orthorhombic Co₅Pt [Amm2] | r2SCAN | conventional cell volume (Z = 2): 139.4 Å³
CdHgZn2O4 [R3m] | HSE06 | volume of the conventional unit cell (hexagonal axes, 24 atoms): 341.4 Å³